Computed values

According to DFT-PBEsol, vacancy-ordered double perovskite rubidium hexachlorotellurate has a volume of the conventional unit cell of 1051 Å³ and a number of atoms in the cell of 36. According to DFT-PBE, AuCuPdSn (space group Pmm2) has a cell volume (8 atoms) of 136.3 Å³ and a volume per atom of 17.04 Å³.